Calculated properties

According to r2SCAN, ordered Ga₁.₅Al₁.₅O₄ [Cm] has a ρ_calc of 4.53 g/cm^3 and a cohesive energy of the solid of 5.60 eV atom⁻¹.

According to r2SCAN, KBeP [C2/m] has a density of states effective mass for electrons of 4.6 m_e, an effective density of states in the conduction band at 300 K of 2.5e+20 cm^-3, a CB1–CB2 separation of 0.08 eV, an effective hole mass of 0.54 m_e, a density-of-states mass m_d* for holes of 3.5 m_e and an effective DOS N_v (T = 300 K) of 1.6e+20 cm^-3.

According to r2SCAN+rVV10, Ba₂ScCl₇ [P2₁/c] has a barium 5p occupation number per atom of 6.0, a Ba 5p-band center vs. VBM (occupied states) of -10.91 eV, a scandium 3d occupation number per atom of 1.5, a chlorine 3p occupation number per atom of 5.6 and a Cl 3p-band center vs. VBM (occupied states) of -1.59 eV.

At the r2SCAN with HSE06 band edges level, S on Se's site in Zn3Se2S [Cc] (site 4a at 0.38 0.25 0.63, in the growth that favours it most) shows an E_f(q = 0, E_F = E_VBM) of 0.06 eV.

At the r2SCAN level, NaAcTc₂O₈ [I4̄] shows an effective DOS N_v (T = 300 K) of 9.8e+20 cm^-3, an energy offset ΔE to the next same-spin valence band of 2.79 eV and an energy distance to the opposite-spin VBM of 0.10 eV.

According to r2SCAN, Ti₃Ga₂N [P4₁32] has a DOS at the Fermi level of 0.62 per eV per atom.

At the r2SCAN+rVV10 level, Rb3Y3TiS8 [R-3m] shows an energy spacing of the two uppermost valence bands of 0.00 eV.

At the r2SCAN level, MnPdS₂ [R3̄m] shows a magnetic moment of 0.8 μ_B/atom.